1. cubic perovskite barium metasilicate: r2SCAN meta-GGA volume of the conventional unit cell (5 atoms) 54.49 Å³
2. BGeLiO3 (P-1, triclinic): r2SCAN meta-GGA cell volume V (Z = 2) 145.0 Å³
3. BiVO4 (Cm): r2SCAN meta-GGA unit cell volume 177.7 Å³, number of atoms in the cell 12
4. N2Tc3 (R-3m, rhombohedral): r2SCAN meta-GGA volume of the conventional unit cell (hexagonal axes) 157.5 Å³, number of formula units Z 3
5. BaGa2MgZn2 (P-3m1, trigonal): r2SCAN+SOC conventional cell volume 132.6 Å³, number of atoms in the cell 6
6. AgBr5Pu (C2/c, monoclinic): r2SCAN+rVV10 volume of the unit cell (Z = 4) 916.4 Å³
7. Y2Cr2O7 (I41/a): r2SCAN+U cell volume V (44 atoms) 491.9 Å³, volume per atom 11.18 Å³
8. tetragonal yttrium lithium fluoride: r2SCAN meta-GGA cell volume (24 atoms) 285.4 Å³, volume per atom 11.89 Å³
9. shandite-type Pb2Rh3Se2: r2SCAN meta-GGA cell volume (hexagonal axes, Z = 3) 421.5 Å³
10. Hf5Ni3 (P4/mmm, tetragonal): HSE06 hybrid DFT unit-cell volume (Z = 1) 140.6 Å³
11. CdO5Ti2 (Cmcm, orthorhombic): r2SCAN meta-GGA unit cell volume (Z = 4) 397.8 Å³, volume per atom 12.43 Å³
12. face-centered cubic platinum: DFT-LDA unit cell volume 58.85 Å³, number of atoms in the cell 4, volume per atom 14.71 Å³
13. RhSi2Y2 (P4/mbm, tetragonal): r2SCAN meta-GGA volume of the conventional unit cell (Z = 2) 191.2 Å³, volume per atom 19.12 Å³
14. lead diselenide (Pa-3, cubic): r2SCAN meta-GGA unit cell volume (Z = 4) 377.6 Å³
15. Ca3Mg9Pd2 (Immm): r2SCAN meta-GGA unit-cell volume 677.0 Å³, number of atoms in the cell 28, volume per atom 24.18 Å³
16. Ge2Sn3S5Se5 (P3m1): DFT-LDA (remark: doubtful: it relaxed to a cell whose proportions differ from the given one's by over 8%) cell volume V (15 atoms) 327.8 Å³
17. lanthanum metaborate (R3, rhombohedral): DFT (PBE) unit-cell volume (hexagonal axes, Z = 3) 268.2 Å³
18. OSY (Cm, monoclinic): HSE06 hybrid DFT volume of the conventional unit cell 220.1 Å³, number of atoms in the cell 12
19. AlO3Si (P-31m, trigonal): DFT-LDA conventional cell volume (10 atoms) 106.6 Å³
20. Hg5La2Zn3 (C2, monoclinic): DFT (PBEsol) unit cell volume 453.6 Å³, number of formula units Z 2
21. EuGe2-type calcium disilicide (P-3m1, trigonal): DFT (PBE) unit cell volume 64.98 Å³, number of atoms in the cell 3
22. CHf2N4 (P-3m1, trigonal): HSE06 hybrid DFT volume of the unit cell (Z = 1) 85.05 Å³
23. InTiO3 (Pm-3m): MACE-MPA-0 (machine-learned potential) conventional cell volume (5 atoms) 61.09 Å³, volume per atom 12.22 Å³
24. monoclinic Cu2S3Si: PET-OMat-S+D3(BJ) (machine-learned potential) cell volume V 409.6 Å³, number of formula units Z 4